Simulation summary

compound	space group	case	method	remark	result	measured
vertical PbI$_{2}$/arsenene heterostructure of monolayers	-	-	r2SCAN+rVV10 with HSE06 band edges	this method failed a lab check: barrier for holes	VBO (arsenene − PbI$_{2}$) 1.111 eV	-
NdNi2In	Pmma	-	DFT (r2SCAN)	-	N(E$_{F}$) 0.55 per eV per atom	-
Ag$_{2}$CdSiSe$_{3}$S	Cm	-	ensemble Monte Carlo (on r2SCAN's valleys corrected by HSE06)	-	electron v$_{avg}$ from x = 0 to 50 nm under an applied field of 100 kV/cm 2.99 10⁷ cm/s; electron drift velocity under an applied field of 100 kV/cm 0.95 10⁷ cm/s	-
Ni3Mo2O8(TeO3)	C2/m	-	r2SCAN+U shifted to the HSE06 gap	-	refractive index extrapolated to infinite wavelength 2.21; ion-clamped dielectric constant 4.86; index of refraction at 589 nm 2.29; static electronic birefringence 0.099; birefringence Δn at 589 nm 0.113; Abbe number V$_{d}$ 20	-
interface between Sb(0001) and C(001) (diamond structure)	-	-	r2SCAN+rVV10 with HSE06 band edges	-	electron barrier height 4.08 eV	-
Ba$_{4}$BiAsO	I4mm	positive charge carriers (holes)	r2SCAN with spin–orbit coupling	The undoped crystal's own electrons and holes change the coefficient by 10 μV/K or more up to 10¹⁸ per cm³ at 600 K and up to 10¹⁹ at 900 K, and the second set's often at heavier doping and lower temperature too. Those values hang on the gap, and on giving electrons and holes the same relaxation time. r2SCAN usually makes a gap too narrow. HSE06 gives these bands a gap of 0.70 eV	thermopower at 600 K for a doping level of 1e+18 cm⁻³ 451 μV K⁻¹; thermopower at 600 K for a doping level of 1e+19 cm⁻³ 272 μV K⁻¹; thermopower at 600 K for a doping level of 1e+20 cm⁻³ 113 μV K⁻¹; thermopower at 600 K for a doping level of 1e+21 cm⁻³ 46 μV K⁻¹	-
MgSc2GeO6	P-6m2	-	rigid-ion Morse (force field)	without LO-TO splitting	ω$_{max}$(Γ) 840 cm^-1	-
Y$_{3}$Ni$_{3}$Ge	C2/m	-	DFT (r2SCAN)	-	bandwidth of hyperbolic dispersion 0.00 eV; average interband ε₂ between 800 and 2500 nm 39	-
InGaS2	I4/mcm	-	r2SCAN with spin–orbit coupling	The undoped crystal's own electrons and holes change the coefficient by 10 μV/K or more up to 10²⁰ per cm³ at 300 K, up to 10²⁰ at 600 K and up to 10²⁰ at 900 K, and the second set's often at heavier doping and lower temperature too. Those values, of which some even have their sign reversed, hang on the overlap, and on giving electrons and holes the same relaxation time. r2SCAN can close a real gap. HSE06 gives these bands no gap	intrinsic a-axis thermopower at room temperature 73 μV K⁻¹; intrinsic a-axis thermopower at 600 K 93 μV K⁻¹; intrinsic a-axis thermopower at 900 K 97 μV K⁻¹; thermopower S (undoped, c direction, 300 K) -35 μV K⁻¹; thermopower S (undoped, c direction, 600 K) -40 μV K⁻¹; thermopower S (undoped, c direction, 900 K) -43 μV K⁻¹	-
AuScSnS$_{3}$	Cmcm	at 300 K	DFT (r2SCAN)	-	cubic-to-harmonic force ratio in percent at classical thermal displacements 23; four-phonon percentage of the total scattering rate of heat-carrying phonons 20; coherence contribution to lattice thermal conductivity in percent 12	-
rocksalt barium monosulfide	Fm$\bar{3}$m	$\mathrm{Na_{Ba}}$ center, in the growth that favours it most	r2SCAN+rVV10 with HSE06 band edges	-	E$_{f}$(q = +1, E$_{F}$ = E$_{VBM}$) 0.94 eV; E$_{f}$(q = 0, E$_{F}$ = E$_{VBM}$) 1.25 eV; E$_{f}$(q = -1, E$_{F}$ = E$_{VBM}$) 1.81 eV	-
PdPt$_{2}$NiGe$_{2}$	P3m1	-	OFR2	doubtful: it includes the strain energy of another functional's geometry	E$_{form}$ -0.36 eV/atom	-
Li$_{2}$PbI$_{4}$	C2/m	-	hybrid DFT (HSE06)	-	calculated minimum direct band gap 3.13 eV; calculated SOC-corrected band gap 2.44 eV; calculated lowest direct bandgap including spin-orbit interaction 2.44 eV	-
C8H13NO3S	P21	-	r2SCAN+rVV10 shifted to the HSE06 gap	-	refractive index extrapolated to infinite wavelength 1.64; ion-clamped dielectric constant 2.69; index of refraction at 589 nm 1.66; static electronic birefringence 0.059; birefringence Δn at 589 nm 0.070; Abbe number V$_{d}$ 43	-
Cs$_{3}$BSe$_{3}$O$_{12}$	P2$_{1}$/c	-	DFT (r2SCAN)	-	E above hull 0.0 meV per atom; E$_{coh}$ 4.03 eV/atom; density ρ 3.88 g cm⁻³	-
Mg$_{13}$Ag$_{2}$	P$\bar{1}$	-	DFT (r2SCAN)	-	Ag 4d PDOS at E$_{F}$ (states/eV/Ag atom) 0.028	-
Li$_{3}$SrCaPN$_{4}$	P2$_{1}$	-	DFT (r2SCAN)	-	E$_{form}$ -1.01 eV/atom	-
C$_{32}$H$_{24}$N$_{2}$O$_{14}$Rh$_{2}$	P$\bar{1}$	-	hybrid DFT (HSE06)	-	maximum absolute local magnetic moment on O (atomic-sphere integration) 0.57 μB	-
Ba$_{2}$SnSb$_{2}$	Immm	-	r2SCAN+rVV10	-	modulus of rigidity 21.5 GPa; Young modulus 54.5 GPa; Poisson's coefficient ν 0.26; density ρ 5.93 g cm⁻³; bulk modulus B 38.4 GPa; A$_{U}$ 0.86	-
Hf$_{2}$CoPd	C2/m	-	r2SCAN with spin–orbit coupling	-	Co orbital moment for magnetization along the b axis 0.032 μB	-
KLiO	P4/nmm	-	DFT (PBEsol)	without LO-TO splitting	ω$_{max}$(Γ) 550 cm^-1	-
baddeleyite-type TaNO	-	$\mathrm{Au_{Ta}}$ center, 1 in 8	GW (G₀W₀@r2SCAN)	-	calculated largest energy gap near the Fermi level 1.597 eV; calculated occupied-unoccupied gap 1.597 eV	undoped TaNO (P21/c): band gap = 2.5 eV
Pd$_{8}$GeAs$_{2}$	C2/m	-	DFT (r2SCAN)	-	C44 36.2 GPa; C55 21.2 GPa; C66 35.2 GPa; C15 -11.8 GPa; C25 8.4 GPa; C35 12.5 GPa	-
crystalline Ta$_{3}$Zr on HfO$_{2}$, with 2 O/nm² at the interface	-	-	r2SCAN with HSE06 band edges	a learned potential made the glass; doubtful	hole barrier height 4.271 eV	-